At the r²SCAN level, the (10-11) surface of ilmenite-type zinc metagermanate (terminated by O over Ge) shows a specific surface energy of 1.36 J/m^2.
At the r²SCAN level, the (110) surface of beta-VTeO4 (P2_1/c, no. 14) shows a specific surface energy of 0.48 J/m^2.
According to r²SCAN, the (100) surface of orthorhombic Ba4Zn5As4O3 (Pmna, no. 53) (another termination) (remark: may be polar) has a specific surface energy of 1.30 J/m^2.
At the SevenNet-l3i5 (machine-learned potential) level, the (110) surface of Mg4ZrAg5 (P4/mmm) (8.9 Å film) shows a specific surface energy of 0.77 J/m^2.
According to SG4, the (11-20) surface of RaGaAs (P3m1) (10.9 Å film) (remark: doubtful: it includes the strain energy of another functional's geometry) has a specific surface energy of 0.47 J/m^2.
At the r²SCAN level, the (10-10) surface of trigonal PbScIn9Hf(BO3)12 (P3, no. 143) shows a specific surface energy of 1.21 J/m^2.
According to r²SCAN, the (103) surface of orthorhombic La3As2Se (Immm, no. 71) has a specific surface energy of 0.63 J/m^2.
At the r²SCAN+rVV10 level, the (100) surface of triclinic Ag2HgGeTeS3 (P1, no. 1) (remark: may be polar) shows a specific surface energy of 0.46 J/m^2.